Calculated properties

r2SCAN+rVV10 gives RbP [P212121] a unit-cell volume of 485.0 Å³ and a number of atoms in the cell of 16.

r²SCAN predicts that CuNbO3 [C2/c] has a unit-cell volume (80 atoms) of 1152 Å³.

r²SCAN gives tetragonal GeRu6Si3W2 [I4mm] a unit-cell volume (24 atoms) of 320.1 Å³ and a volume per atom of 13.34 Å³.

MACE-MPA-0 (machine-learned potential) predicts that cubic Li3Bi [Fm-3m] has a unit-cell volume of 303.9 Å³ and a number of atoms in the cell of 16.

rev-vdW-DF2 gives monoclinic Hf2Ta3 intermetallic [C2/m] a unit-cell volume (10 atoms) of 195.1 Å³.

r2SCAN+rVV10 gives monoclinic Br8Cl16Cs7KMn4Tl4 [C2] a unit-cell volume of 2500 Å³, a number of formula units Z of 2 and a volume per atom of 31.25 Å³.

r2SCAN+U gives rhombohedral lead iron tantalum oxide Pb2FeTaO6 [R3m] a unit-cell volume (hexagonal axes) of 391.2 Å³ and a number of atoms in the cell of 30.

r²SCAN predicts that G-phase Fe16Si7Ta6 has a unit-cell volume (Z = 4) of 1437 Å³.

r²SCAN gives MgFeRh4Zn2 [P4/mmm] a unit-cell volume (8 atoms) of 108.6 Å³ and a volume per atom of 13.57 Å³.

PBE0 predicts that cubic F6PoRb2 [Fm-3m] has a unit-cell volume of 783.4 Å³ and a number of formula units Z of 4.

r2SCAN+rVV10 predicts that orthorhombic Cl2SbSe4Tl5 [Amm2] has a unit-cell volume of 767.3 Å³, a number of atoms in the cell of 24 and a volume per atom of 31.97 Å³.

PET-MAD-S 1.6 (machine-learned potential) gives orthorhombic GeHfSi2Ti2Zr3 [Amm2] a unit-cell volume (18 atoms) of 333.1 Å³ and a volume per atom of 18.51 Å³.